LiCdAs in P63mc; GGA-PBEsol; GH: 24.21 GPa; Young's modulus (Voigt–Reuss–Hill average): 62.77 GPa; elastic constant C11: 94.50 GPa; elastic constant C12: 46.11 GPa; elastic constant C13: 26.93 GPa; elastic constant C33: 79.24 GPa
PbSnIn4Zn2Sr2 in P4mm, m/n superlattice, m = 1, n = 1; DFT-LDA (remark: doubtful: the k-mesh, or the interpolation on it, may be too coarse); mean density of states in a window of roughly ±0.4 eV centred on EF: 0.342 states/eV per atom